Calculated properties

## GaScZn (Imm2)
r2SCAN meta-GGA results
minimum Zn–Ga interatomic distance: 2.48 Å
minimum Sc–Zn interatomic distance: 2.87 Å

## CeK₃Se₆U₂ (C2/m)
r2SCAN+rVV10 results
hole effective mass along the a axis: 2.3 m_0
m_h* along b: 2.3 m_0

## AsGa₃In₃P₅ (Pm)
DFT (PBEsol) results
harmonic mean of the directional hole effective masses: 0.194 m_0

## C15H15AsMoO3Si (P-1)
r2SCAN+rVV10 results
V/N: 10.7 Å³/atom

## Ba2WF8 (C2/m)
r2SCAN+U results
5p orbital population per Ba atom (occupied states): 5.9
occupied Ba 5p band center relative to the valence band maximum: -11.25 eV
5d orbital population per W atom (occupied states): 3.3
occupied W 5d band center relative to the valence band maximum: -4.08 eV
2p orbital population per F atom (occupied states): 5.7
occupied F 2p band center relative to the valence band maximum: -4.59 eV

## V5Sb (Cmmm)
r2SCAN meta-GGA results
spin contribution to the total magnetic moment with SOC: 0.66 μB per formula unit

## Ir₂SiZr (Cmcm)
r2SCAN meta-GGA results
C44: 81.6 GPa
C55: 130 GPa
C66: 122 GPa

## Fe2Ni7 (P-62m)
r2SCAN meta-GGA results
abs. cross section per particle volume (small sphere in water, 400–700 nm): 12 μm²/μm³
abs. cross section per particle volume (small sphere in water, 700–1350 nm): 3.7 μm²/μm³

## Ba₃CoO₉Sb₂ (P3̄m1)
r2SCAN+U results
energy above the convex hull: 0.0 meV per atom
volumetric mass density: 6.93 g/cc
ΔE_f with SOC: -2.351 eV/atom

## Ir₂PtRh₈ (C2/m)
r2SCAN meta-GGA results
electronic density of states at the Fermi level N(E_F): 1.16 per eV per atom

## chalcopyrite P₂SnZn (I4̄2d), neutral Zn monovacancy (V_Zn), in the zinc-rich limit
r2SCAN meta-GGA results
formation energy before relaxation: 3.56 eV
ΔM_tot: 0.0 μ_B

## GeI₃Na (P2₁/m)
r2SCAN+rVV10 results
magnitude of e²qQ/h at the Ge site: 5.17 MHz
position of the highest-frequency peak in the germanium NQR spectrum: 0.854 MHz